{"compound": "Ba2ZnHgO4", "space_group": "P21/m, no. 11", "system": "superlattice with 2/2 periodicity", "method": "r2SCAN", "density [g/cm³]": 5.444, "mean distance to the nearest neighbour [Å]": 2.070, "lattice constant a [Å]": 7.858, "lattice constant b [Å]": 4.114, "lattice constant c [Å]": 11.43, "β of the conventional cell [°]": 93.26}
{"compound": "NbGa3", "space_group": "I4/mmm, no. 139", "method": "r2SCAN + spin-orbit coupling", "remark": "The undoped crystal's own electrons and holes change the coefficient by 10 μV/K or more up to 10²¹ per cm³ at 300 K, up to 10²¹ at 600 K and up to 10²¹ at 900 K, and the second set's often at heavier doping and lower temperature too. Those values, of which some even have their sign reversed, hang on the overlap, and on giving electrons and holes the same relaxation time. HSE06 gives these bands no gap", "undoped Seebeck coefficient with scattering by density of states (300 K) [μV/K]": -21, "undoped Seebeck coefficient with scattering by density of states (600 K) [μV/K]": -30, "undoped Seebeck coefficient with scattering by density of states (900 K) [μV/K]": -25}
{"compound": "Cs3LaAc2Te6", "space_group": "C2/m", "method": "r2SCAN+rVV10 shifted to the HSE06 gap", "refractive index at long wavelengths": 2.34, "electronic permittivity": 5.47, "refractive index at 589 nm": 2.56, "birefringence at long wavelengths": 0.095, "birefringence at 589 nm": 0.158, "onset of direct absorption at 1 per μm [eV]": 2.80}
{"compound": "SrCuAu4Zn2", "space_group": "R-3m, no. 166", "method": "r2SCAN", "mean interband ε2 from 800 to 2500 nm": 38}
{"compound": "Ba3Ag2Au4", "space_group": "C2/m, no. 12", "method": "r2SCAN", "colour CIELAB (L*)": 76, "colour CIELAB (a*)": -2, "colour CIELAB (b*)": 10, "colour CIELAB (C*)": 10}
{"compound": "Ca2PtSnO6", "space_group": "P21/c, no. 14", "system": "Sn-on-Pt antisite defect, growth conditions most conducive to defect formation", "method": "r2SCAN with HSE06 band edges", "remark": "Its formation energy is below zero at every Fermi level, so either the crystal takes up this defect in bulk, or a competing phase that would limit it isn't listed", "formation energy with Fermi level at valence band top (charge +1) [eV]": -0.44, "formation energy with Fermi level at valence band top (charge 0) [eV]": -0.33}
{"compound": "TlCrVCl6", "space_group": "P-31c, no. 163", "method": "r2SCAN+U+rVV10 shifted to the HSE06 gap", "refractive index at 589 nm (across c)": 2.02, "refractive index at 589 nm (along c)": 1.74}
{"compound": "Ag3SnSe3", "space_group": "R-3, no. 148", "method": "r2SCAN", "elastic constant (C15) [GPa]": 4.5}